Simulation summary

SrPt₃P (space group P4/nmm); PBEsol+SOC; resistivity at 300 K with current parallel to a: 110 μΩ cm; electrical resistivity along the c axis at 300 K: 71 μΩ cm
scandium monotelluride (ScTe) (space group P6₃/mmc); r²SCAN; resistivity at 300 K with current parallel to a: 68 μΩ cm; electrical resistivity along the c axis at 300 K: 140 μΩ cm
Sr₁₀Si₁₀O (space group Immm); r²SCAN; resistivity at 300 K with current parallel to a: 200 μΩ cm; ρb(300 K): 600 μΩ cm; electrical resistivity along the c axis at 300 K: 990 μΩ cm
Er₃Cu₄Si₄ (space group Immm); r²SCAN; resistivity at 300 K with current parallel to a: 13 μΩ cm; ρb(300 K): 22 μΩ cm; electrical resistivity along the c axis at 300 K: 33 μΩ cm
dimolybdenum carbide (Mo₂C) (space group Pnnm); r²SCAN; resistivity at 300 K with current parallel to a: 16 μΩ cm; ρb(300 K): 28 μΩ cm; electrical resistivity along the c axis at 300 K: 26 μΩ cm; vs experimental value: Mo2C (hexagonal, P63/mmc): resistivity = 41 μΩ cm (single crystal, along c, approximate, annealed at 2200 C for 4 h); Mo2C (phase not stated): resistivity = 57 μΩ cm
LaRuRhGa₂ (space group I-4m2); r²SCAN; resistivity at 300 K with current parallel to a: 58 μΩ cm; electrical resistivity along the c axis at 300 K: 47 μΩ cm
LaAu₂ (space group P6/mmm); r²SCAN; resistivity at 300 K with current parallel to a: 29 μΩ cm; electrical resistivity along the c axis at 300 K: 40 μΩ cm
Ti₅Ge₃N (space group P6₃/mcm); r²SCAN; resistivity at 300 K with current parallel to a: 85 μΩ cm; electrical resistivity along the c axis at 300 K: 44 μΩ cm